{"formula": "Rb2AgInCl6", "sg": "R-3, no. 148", "xc": "r²SCAN+rVV10", "Cl quadrupolar coupling magnitude [MHz]": 26.4, "highest ν_NQR(Cl) [MHz]": 13.2}
{"formula": "Co(VO)2(PO4)2", "sg": "P21/c", "xc": "r²SCAN+U", "V quadrupolar coupling magnitude [MHz]": 8.44, "highest ν_NQR(V) [MHz]": 1.80, "V_zz at the P nucleus [×10²¹ V/m²]": -1.46, "EFG asymmetry parameter η at the P site": 0.77}
{"formula": "Ta3CoAl2C", "sg": "Fd-3m, no. 227", "xc": "DFT (r2SCAN)", "Co quadrupolar coupling magnitude [MHz]": 55.9, "highest ν_NQR(Co) [MHz]": 12.0, "V_zz at the Al nucleus [×10²¹ V/m²]": 0.40, "EFG asymmetry parameter η at the Al site": 0.00, "Al quadrupolar coupling magnitude [MHz]": 1.44, "highest ν_NQR(Al) [MHz]": 0.431}
{"formula": "Ta4CuGe", "sg": "P4/mcc, no. 124", "xc": "DFT (r2SCAN)", "Cu quadrupolar coupling magnitude [MHz]": 5.39, "highest ν_NQR(Cu) [MHz]": 2.69, "V_zz at the Ge nucleus [×10²¹ V/m²]": 11.9, "EFG asymmetry parameter η at the Ge site": 0.00, "Ge quadrupolar coupling magnitude [MHz]": 56.3, "highest ν_NQR(Ge) [MHz]": 9.38}
{"formula": "Na4La3ScTe8", "sg": "R-3m, no. 166", "xc": "r²SCAN+rVV10", "Sc quadrupolar coupling magnitude [MHz]": 1.17, "highest ν_NQR(Sc) [MHz]": 0.250}
{"formula": "Ce3BeCrS7", "sg": "P63", "xc": "DFT (r2SCAN)", "Cr quadrupolar coupling magnitude [MHz]": 2.97, "highest ν_NQR(Cr) [MHz]": 1.49}
{"formula": "TiRuZn", "sg": "I4mm, no. 107", "xc": "DFT (r2SCAN)", "Ru quadrupolar coupling magnitude [MHz]": 157, "highest ν_NQR(Ru) [MHz]": 47.2, "V_zz at the Zn nucleus [×10²¹ V/m²]": -3.62, "EFG asymmetry parameter η at the Zn site": 0.00, "Zn quadrupolar coupling magnitude [MHz]": 10.7, "highest ν_NQR(Zn) [MHz]": 3.21}
{"formula": "MnPd14Ga", "sg": "P4/mmm, no. 123", "xc": "DFT (r2SCAN)", "Ga quadrupolar coupling magnitude [MHz]": 4.50, "highest ν_NQR(Ga) [MHz]": 2.25}
{"formula": "La2ZnSnBi3", "sg": "P-4m2", "xc": "r²SCAN+rVV10", "Zn quadrupolar coupling magnitude [MHz]": 3.66, "highest ν_NQR(Zn) [MHz]": 1.10, "V_zz at the Sn nucleus [×10²¹ V/m²]": -32.4, "EFG asymmetry parameter η at the Sn site": 0.00}
{"formula": "CuNbS3", "sg": "Cmcm", "xc": "DFT (r2SCAN)", "Nb quadrupolar coupling magnitude [MHz]": 20.9, "highest ν_NQR(Nb) [MHz]": 3.36}
{"formula": "Cu2MgSnSe4", "sg": "Pmn2_1, no. 31", "xc": "DFT (r2SCAN)", "Mg quadrupolar coupling magnitude [MHz]": 0.328, "highest ν_NQR(Mg) [MHz]": 0.095, "V_zz at the Sn nucleus [×10²¹ V/m²]": 0.81, "EFG asymmetry parameter η at the Sn site": 0.70}
{"formula": "CaNiAuSi2", "sg": "I-4m2", "xc": "DFT (r2SCAN)", "Ni quadrupolar coupling magnitude [MHz]": 0.681, "highest ν_NQR(Ni) [MHz]": 0.341}
{"formula": "BaZrMoN4", "sg": "P21/m", "xc": "DFT (r2SCAN)", "Zr quadrupolar coupling magnitude [MHz]": 39.9, "highest ν_NQR(Zr) [MHz]": 11.9, "V_zz at the Mo nucleus [×10²¹ V/m²]": -12.4, "EFG asymmetry parameter η at the Mo site": 0.24, "Mo quadrupolar coupling magnitude [MHz]": 6.59, "highest ν_NQR(Mo) [MHz]": 1.95}
{"formula": "Rb3V2Cl2F5", "sg": "I4/mmm, no. 139", "xc": "r²SCAN+U", "Cl quadrupolar coupling magnitude [MHz]": 12.7, "highest ν_NQR(Cl) [MHz]": 6.37}
{"formula": "MgRhZn2", "sg": "P4/mmm, no. 123", "xc": "DFT (r2SCAN)", "Zn quadrupolar coupling magnitude [MHz]": 11.2, "highest ν_NQR(Zn) [MHz]": 3.32}
{"formula": "KFe4HC13O13", "sg": "Cc, no. 9", "xc": "r²SCAN+rVV10", "H quadrupolar coupling magnitude [MHz]": 0.049, "highest ν_NQR(H) [MHz]": 0.046}
{"formula": "MgCo2Mn4O12", "sg": "C2, no. 5", "xc": "r²SCAN+U+rVV10", "Co quadrupolar coupling magnitude [MHz]": 36.7, "highest ν_NQR(Co) [MHz]": 7.37}
{"formula": "CaCu4Sn2", "sg": "I4/mcm, no. 140", "xc": "DFT (r2SCAN)", "Cu quadrupolar coupling magnitude [MHz]": 11.3, "highest ν_NQR(Cu) [MHz]": 5.80, "V_zz at the Sn nucleus [×10²¹ V/m²]": -8.44, "EFG asymmetry parameter η at the Sn site": 0.56}
{"formula": "Ba8CaAu4", "sg": "C2/m, no. 12", "xc": "DFT (r2SCAN)", "Ca quadrupolar coupling magnitude [MHz]": 0.538, "highest ν_NQR(Ca) [MHz]": 0.115}
{"formula": "ScNiAl", "sg": "Pnma, no. 62", "xc": "DFT (r2SCAN)", "Ni quadrupolar coupling magnitude [MHz]": 22.1, "highest ν_NQR(Ni) [MHz]": 12.7, "V_zz at the Al nucleus [×10²¹ V/m²]": 1.33, "EFG asymmetry parameter η at the Al site": 0.96, "Al quadrupolar coupling magnitude [MHz]": 4.70, "highest ν_NQR(Al) [MHz]": 1.25}
{"formula": "PdC10N2H10I2", "sg": "C2/m, no. 12", "xc": "r²SCAN+rVV10", "I quadrupolar coupling magnitude [MHz]": 914, "highest ν_NQR(I) [MHz]": 274}
{"formula": "K2AuSb", "sg": "Cmcm, no. 63", "xc": "r²SCAN+rVV10", "Sb quadrupolar coupling magnitude [MHz]": 193, "highest ν_NQR(Sb) [MHz]": 57.9}
{"formula": "Cu2GeF8", "sg": "C2/m, no. 12", "xc": "r²SCAN+U+rVV10", "Ge quadrupolar coupling magnitude [MHz]": 16.6, "highest ν_NQR(Ge) [MHz]": 2.56}
{"formula": "C4H10Cl2CuN2O4", "sg": "C2/c, no. 15", "xc": "r²SCAN+rVV10", "Cu quadrupolar coupling magnitude [MHz]": 66.0, "highest ν_NQR(Cu) [MHz]": 33.3, "V_zz at the Cl nucleus [×10²¹ V/m²]": 11.2, "EFG asymmetry parameter η at the Cl site": 0.01, "Cl quadrupolar coupling magnitude [MHz]": 22.2, "highest ν_NQR(Cl) [MHz]": 11.1}